Simulation summary

Compound  Space group  Functional  Signed inversion gap at the HSE06 level (positive if normal, negative if inverted) [eV]
InSn3Sb  C2/m  HSE06 with spin-orbit coupling  -0.53